Calculated properties

r²SCAN+rVV10 predicts that ordered Cd0.875Zn0.125Te(100) (F-43m) (terminated by half a plane of Cd over 4 Te) has a computed forbidden gap width at the crystal surface of 1.19 eV.
DFT (r2SCAN) gives Cu2Ca2As3 (Cmcm) a ħω_p (intraband, unscreened) of 2.71 eV, a smallest eigenvalue of the unscreened plasma frequency tensor of 1.57 eV, a lowest plasmon frequency of 15.19 eV, a solar absorptance of an opaque sample of 60 %, a luminous transmittance T_lum for a 10 nm thin film of 51 % and a hyperbolic window width of 0.00 eV.
GW (G₀W₀@r²SCAN) gives AlMgLa3SrO8 (Amm2) a quasiparticle weight at the valence band maximum of 0.78 and a quasiparticle renormalization factor Z at the CBM of 0.83.
hybrid DFT (HSE06) gives RePO5 (C2/c) a maximum absolute site-projected moment within Re spheres of 0.56 μB and a maximum absolute site-projected moment within O spheres of 0.11 μB.
DFT (r2SCAN) predicts that ZnScGe2 (I4/mmm) has a mean atoms-in-molecules (AIM) basin volume for Sc of 11.2 Å³, a mean atoms-in-molecules (AIM) basin volume for Zn of 14.9 Å³ and a mean atoms-in-molecules (AIM) basin volume for Ge of 21.4 Å³.
r²SCAN, from the Fermi surface gives ZnGa5O8 (F-43m) an average Drude plasma frequency of 2.99 eV.
r²SCAN+rVV10 gives In2HgTe2 (R-3m) a density ρ of 6.17 g/cm3, a decomposition energy ΔEd (compound minus competing phases) of 102 meV atom⁻¹ and a cohesion energy of 2.46 eV per atom.
DFT (r2SCAN) gives kesterite CZGeSe(110) (terminated by CuZnSe2 over CuGeSe2, from the bulk band edges) a surface ionization potential of 5.58 eV.
DFT (r2SCAN) predicts that Pt5Pd2Ti (Pbam) has a mean atoms-in-molecules (AIM) basin volume for Ti of 8.8 Å³, a mean atoms-in-molecules (AIM) basin volume for Pd of 14.3 Å³ and a mean atoms-in-molecules (AIM) basin volume for Pt of 16.7 Å³.
DFT (r2SCAN) gives GaZnAgSe3 (Cm) (uniaxially strained by +1.5% along [010], zero transverse strain) a total energy per atom referenced to zero strain of 1.544 meV atom⁻¹ and a uniaxial tensile stress (negative in compression) of 1.336 GPa.
DFT (r2SCAN) gives CuGeF5 (Immm) an electric field gradient Vzz at Cu of -2.94 ×10²¹ V/m², a Cu-site field-gradient asymmetry parameter of 0.81, an absolute value of the nuclear quadrupole coupling constant of copper of 15.7 MHz, a highest pure quadrupole resonance frequency of copper of 8.65 MHz, an electric field gradient Vzz at Ge of 12.8 ×10²¹ V/m² and a Ge-site field-gradient asymmetry parameter of 0.21.
DFT (r2SCAN) gives a random alloy of Hf0.875Nb0.125O2 (P21/c) a site-averaged size of the atomic-sphere spin moment on niobium of 0.42 μB.
r²SCAN+rVV10 predicts that C2As2F12N2Te4 (P21/c) (P = 4 GPa) (remark: doubtful) has a directionally averaged hole effective mass (harmonic mean) of 1.933 m_0.
PBEsol+SOC gives FeMnRb2C6N6 (Fm-3m) a largest single-site spin moment (m_max) of 4.403 μB and a highest atom-resolved orbital moment mL in absolute value of 0.002 μB.
r²SCAN with independent particles and HSE06's gap gives Ga8Ge2As8H9Cl8F (P3m1) a polarization-dependent absorption edge shift of 2.92 eV, an ε∞ (IPA) of 5.45, a theoretical maximum solar cell efficiency for a film 500 nm thick of 26.8 % and an α(589 nm) of 1.57 per μm.
r²SCAN+U gives PuTlLiCl6 (P-31c) an average net Bader charge per Li atom of 0.92 e, an average net Bader charge per Tl atom of 0.82 e, an average net Bader charge per Pu atom of 2.30 e and an average net Bader charge per Cl atom of -0.67 e.